Computed values

- U4RuPt (space group P1): r²SCAN cohesive energy 6.01 eV/atom, states at Fermi level 1.44 per eV per atom, unenhanced Sommerfeld coefficient 20.28 mJ/(mol K²), density 17.56 g/cm³, formation energy with spin-orbit coupling -0.382 eV/atom